crystal	symmetry	theory	result
In4PdZr3	P4/mmm, No. 123	r2SCAN meta-GGA	In 5p electron count per atom (filled states) 2.2; occupied In 5p band centre relative to E_F -3.01 eV
Ir3Co3Cr2	Amm2, No. 38	r2SCAN meta-GGA	Cr 3d electron count per atom (filled states) 5.0; occupied Cr 3d band centre relative to E_F -2.57 eV; Co 3d electron count per atom (filled states) 7.7; occupied Co 3d band centre relative to E_F -2.81 eV; Ir 5d electron count per atom (filled states) 7.9; occupied Ir 5d band centre relative to E_F -3.89 eV
PtLa3Si3	Imm2, No. 44	r2SCAN meta-GGA	La 5d electron count per atom (filled states) 2.1; occupied La 5d band centre relative to E_F -2.14 eV; La 4f electron count per atom (filled states) 0.2; occupied La 4f band centre relative to E_F -1.67 eV; Pt 5d electron count per atom (filled states) 8.9; occupied Pt 5d band centre relative to E_F -3.80 eV
Hf5ScC6	C2/m, No. 12	r2SCAN meta-GGA	Sc 3d electron count per atom (filled states) 1.8; Hf 5d electron count per atom (filled states) 2.8; C 2p electron count per atom (filled states) 3.3; occupied C 2p band centre relative to E_F -2.26 eV
TaScB4	P6/mmm, No. 191	r2SCAN meta-GGA	Sc 3d electron count per atom (filled states) 2.0; occupied Sc 3d band centre relative to E_F -3.20 eV; Ta 5d electron count per atom (filled states) 3.8; occupied Ta 5d band centre relative to E_F -4.65 eV; B 2p electron count per atom (filled states) 2.5; occupied B 2p band centre relative to E_F -5.42 eV
SnLaTlBr6	P-31c, No. 163	r²SCAN+rVV10	Tl 6s electron count per atom (filled states) 2.0; normalized first moment of the occupied Tl 6s projected density of states about the VBM -3.90 eV; Tl 6p electron count per atom (filled states) 0.8; La 5d electron count per atom (filled states) 1.6; La 4f electron count per atom (filled states) 0.2; normalized first moment of the occupied La 4f projected density of states about the VBM -1.82 eV
CrYSr3O6	R-3c, No. 167	r²SCAN+U	Y 4d electron count per atom (filled states) 1.3; normalized first moment of the occupied Y 4d projected density of states about the VBM -2.88 eV; Cr 3d electron count per atom (filled states) 4.1; normalized first moment of the occupied Cr 3d projected density of states about the VBM -1.96 eV; O 2p electron count per atom (filled states) 5.2; normalized first moment of the occupied O 2p projected density of states about the VBM -2.34 eV
BiYLi2S4	P2/m, No. 10	r2SCAN meta-GGA	Y 4d electron count per atom (filled states) 1.8; Bi 6s electron count per atom (filled states) 2.0; normalized first moment of the occupied Bi 6s projected density of states about the VBM -9.72 eV; Bi 6p electron count per atom (filled states) 2.1; S 3p electron count per atom (filled states) 4.9; normalized first moment of the occupied S 3p projected density of states about the VBM -2.19 eV
LiNO2·H2O	P2_1/c, No. 14	r²SCAN+rVV10	N 2p electron count per atom (filled states) 2.5; normalized first moment of the occupied N 2p projected density of states about the VBM -5.80 eV; H 1s electron count per atom (filled states) 0.4; normalized first moment of the occupied H 1s projected density of states about the VBM -7.21 eV; O 2p electron count per atom (filled states) 4.7; normalized first moment of the occupied O 2p projected density of states about the VBM -3.81 eV
Rh2NiZr	P4/mmm, No. 123	r2SCAN meta-GGA	Zr 4d electron count per atom (filled states) 3.0; occupied Zr 4d band centre relative to E_F -2.89 eV; Ni 3d electron count per atom (filled states) 8.7; occupied Ni 3d band centre relative to E_F -1.75 eV; Rh 4d electron count per atom (filled states) 8.3; occupied Rh 4d band centre relative to E_F -2.57 eV
Sc4GeC2Sb	P-6m2, No. 187	r2SCAN meta-GGA	Sc 3d electron count per atom (filled states) 1.7; Ge 4s electron count per atom (filled states) 1.6; occupied Ge 4s band centre relative to E_F -8.08 eV; Ge 4p electron count per atom (filled states) 3.0; occupied Ge 4p band centre relative to E_F -2.07 eV; C 2p electron count per atom (filled states) 3.5
ScCu5Al2	P4/mmm	r2SCAN meta-GGA	Sc 3d electron count per atom (filled states) 2.1; occupied Sc 3d band centre relative to E_F -2.42 eV; Cu 3d electron count per atom (filled states) 9.7; occupied Cu 3d band centre relative to E_F -3.47 eV; Al 3p electron count per atom (filled states) 2.9; occupied Al 3p band centre relative to E_F -3.36 eV
potassium hexachloroniobate(IV) (K2NbCl6)	P4/mnc, No. 128	r²SCAN+rVV10	K 3p electron count per atom (filled states) 6.0; normalized first moment of the occupied K 3p projected density of states about the VBM -13.90 eV; Nb 4d electron count per atom (filled states) 3.5; Cl 3p electron count per atom (filled states) 5.5; normalized first moment of the occupied Cl 3p projected density of states about the VBM -3.97 eV
AuCuTi4N2	P-6m2, No. 187	r2SCAN meta-GGA	Ti 3d electron count per atom (filled states) 2.7; occupied Ti 3d band centre relative to E_F -2.50 eV; Cu 3d electron count per atom (filled states) 9.7; occupied Cu 3d band centre relative to E_F -3.06 eV; Au 5d electron count per atom (filled states) 9.6; occupied Au 5d band centre relative to E_F -4.97 eV
Ir8Fe	I4/mmm, No. 139	r2SCAN meta-GGA	Fe 3d electron count per atom (filled states) 6.5; occupied Fe 3d band centre relative to E_F -3.57 eV; Ir 5d electron count per atom (filled states) 7.9; occupied Ir 5d band centre relative to E_F -3.90 eV
UCsTeO6	Imma, No. 74	r2SCAN meta-GGA	Te 5s electron count per atom (filled states) 0.6; normalized first moment of the occupied Te 5s projected density of states about the VBM -10.96 eV; Te 5p electron count per atom (filled states) 1.2; normalized first moment of the occupied Te 5p projected density of states about the VBM -7.01 eV; O 2p electron count per atom (filled states) 4.8; normalized first moment of the occupied O 2p projected density of states about the VBM -3.81 eV